Crystal & Symmetry & Method & Result \\
\hline
PtAl$_{2}$Br$_{8}$ & C2/m & r2SCAN with spin–orbit coupling & valence-band spin splitting 0.00 meV; VB spin-splitting coefficient α 0.00 eV Å; conduction-electron spin splitting 0.00 meV; spin-splitting parameter α of the conduction band 0.00 eV Å \\
BaLa$_{2}$ZnO$_{5}$ & I4/mcm & r2SCAN with spin–orbit coupling & valence-band spin splitting 0.00 meV; VB spin-splitting coefficient α 0.00 eV Å; conduction-electron spin splitting 0.00 meV; spin-splitting parameter α of the conduction band 0.00 eV Å \\
C₁₅H₁₀AgN₅O₄ & P2₁, #4 & r2SCAN with spin–orbit coupling & valence-band spin splitting 0.00 meV; conduction-electron spin splitting 2 meV \\
Lu$_{2}$Mo$_{3}$O$_{12}$ & Pbcn & r2SCAN with spin–orbit coupling & valence-band spin splitting 0.00 meV; VB spin-splitting coefficient α 0.00 eV Å; conduction-electron spin splitting 0.00 meV; spin-splitting parameter α of the conduction band 0.00 eV Å \\
Li$_{2}$CeSc$_{2}$Se$_{6}$ & C2/m & r2SCAN with spin–orbit coupling & valence-band spin splitting 0.00 meV; VB spin-splitting coefficient α 0.00 eV Å; conduction-electron spin splitting 0.00 meV; spin-splitting parameter α of the conduction band 0.00 eV Å \\
Sr5CaAl2O8F2 & Fmm2 & r2SCAN with spin–orbit coupling & valence-band spin splitting 0.00 meV; conduction-electron spin splitting 0.00 meV \\
LaCoS$_{3}$ & Pnma & r2SCAN with spin–orbit coupling & valence-band spin splitting 0.00 meV; VB spin-splitting coefficient α 0.00 eV Å; conduction-electron spin splitting 0.00 meV; spin-splitting parameter α of the conduction band 0.00 eV Å \\
calcite-type SrCO$_{3}$ & R$\bar{3}$c & r2SCAN with spin–orbit coupling & valence-band spin splitting 0.00 meV; VB spin-splitting coefficient α 0.00 eV Å; conduction-electron spin splitting 0.00 meV; spin-splitting parameter α of the conduction band 0.00 eV Å \\
C$_{5}$H$_{8}$BF$_{3}$N$_{2}$ & P2$_{1}$/m & r2SCAN with spin–orbit coupling & valence-band spin splitting 0.00 meV; VB spin-splitting coefficient α 0.00 eV Å; conduction-electron spin splitting 0.00 meV; spin-splitting parameter α of the conduction band 0.00 eV Å \\
CuVO$_{4}$ & Imma & r2SCAN with spin–orbit coupling & valence-band spin splitting 0.00 meV; VB spin-splitting coefficient α 0.00 eV Å; conduction-electron spin splitting 0.00 meV; spin-splitting parameter α of the conduction band 0.00 eV Å \\
C$_{13}$H$_{11}$ClCuN$_{3}$ & Cmc2$_{1}$ & r2SCAN with spin–orbit coupling & valence-band spin splitting 11 meV; conduction-electron spin splitting 0.00 meV \\
Tl5InCl6 & C2/m & r2SCAN with spin–orbit coupling & valence-band spin splitting 0.00 meV; VB spin-splitting coefficient α 0.00 eV Å; conduction-electron spin splitting 0.00 meV; spin-splitting parameter α of the conduction band 0.00 eV Å \\
(NH$_{4}$)$_{2}$C$_{8}$O$_{4}$F$_{4}$ & C2/m & r2SCAN with spin–orbit coupling & valence-band spin splitting 0.00 meV; VB spin-splitting coefficient α 0.00 eV Å; conduction-electron spin splitting 0.00 meV; spin-splitting parameter α of the conduction band 0.00 eV Å \\
MoO(P2O7) & Pnma & r2SCAN with spin–orbit coupling & valence-band spin splitting 0.00 meV; VB spin-splitting coefficient α 0.00 eV Å; conduction-electron spin splitting 0.00 meV; spin-splitting parameter α of the conduction band 0.00 eV Å \\
C$_{15}$H$_{16}$N$_{2}$O & Cc & r2SCAN with spin–orbit coupling & valence-band spin splitting 0.00 meV; conduction-electron spin splitting 0.00 meV \\
C$_{7}$H$_{4}$BClF$_{3}$KO & P2$_{1}$/c & r2SCAN with spin–orbit coupling & valence-band spin splitting 0.00 meV; VB spin-splitting coefficient α 0.00 eV Å; conduction-electron spin splitting 0.00 meV; spin-splitting parameter α of the conduction band 0.00 eV Å \\
GeSbP & Pm & r2SCAN with spin–orbit coupling & valence-band spin splitting 53 meV; conduction-electron spin splitting 10 meV \\
Cs$_{3}$SiS$_{3}$ & C2/m & r2SCAN with spin–orbit coupling & valence-band spin splitting 0.00 meV; VB spin-splitting coefficient α 0.00 eV Å; conduction-electron spin splitting 0.00 meV; spin-splitting parameter α of the conduction band 0.00 eV Å \\
SrSAt & C2/m & r2SCAN with spin–orbit coupling & valence-band spin splitting 0.00 meV; VB spin-splitting coefficient α 0.00 eV Å; conduction-electron spin splitting 0.00 meV; spin-splitting parameter α of the conduction band 0.00 eV Å \\
RbSbS$_{3}$ & P2$_{1}$ & r2SCAN with spin–orbit coupling & valence-band spin splitting 55 meV; conduction-electron spin splitting 39 meV; spin-splitting parameter α of the conduction band 0.37 eV Å \\
C$_{4}$H$_{12}$N$_{2}$O$_{6}$V$_{2}$ & P2$_{1}$/c & r2SCAN with spin–orbit coupling & valence-band spin splitting 0.00 meV; VB spin-splitting coefficient α 0.00 eV Å; conduction-electron spin splitting 0.00 meV; spin-splitting parameter α of the conduction band 0.00 eV Å \\